12R-FeLiRb$_{2}$F$_{6}$ (space group #166) was studied in r²SCAN+U, where its energy above hull equals 0.0 meV/atom and its density equals 4.05 g/cm³.
Co$_{3}$S$_{4}$ (space group #12) was studied in r²SCAN, where its energy above hull equals 65 meV/atom, its cohesive energy equals 4.19 eV/atom and its density equals 4.97 g/cm³. In experiments on Co3S4 (phase not stated), the density is 4.86 g/cm³ (cubic).
Within r²SCAN+U, PuRbGe$_{2}$Cl$_{8}$ (space group #2) is found to have an energy above hull of 67 meV/atom and a density of 3.23 g/cm³.
Ba$_{4}$Te$_{2}$SeS (space group #10) was studied in r²SCAN+rVV10, where its energy above hull equals 24 meV/atom, its cohesive energy equals 4.70 eV/atom, its density equals 4.93 g/cm³ and its formation energy with spin-orbit coupling equals -2.240 eV/atom.
Mo$_{4}$Y$_{4}$O$_{11}$ (space group #55) was studied in r²SCAN+U, where its energy above hull equals 107 meV/atom and its density equals 6.08 g/cm³.
Within r²SCAN, BaO3 (space group Aea2) is found to have an energy above hull of 103 meV/atom, a cohesive energy of 4.11 eV/atom and a density of 4.59 g/cm³.
Within r²SCAN+rVV10, AlBa$_{2}$S$_{4}$ (space group #2) is found to have an energy above hull of 0.0 meV/atom, a cohesive energy of 4.90 eV/atom and a density of 3.78 g/cm³.
Within r²SCAN+rVV10, MgCdSe2 (space group Pc) is found to have an energy above hull of 67 meV/atom, a cohesive energy of 3.17 eV/atom and a density of 4.71 g/cm³.